Compound, Space group, System, Functional, Density of states within about 0.4 eV of the Fermi level [states/eV per atom]
PtPd4Se8, R-3m, "Mo substituting for Pd (site 1 of 2), 25% Mo", PBEsol, 0.548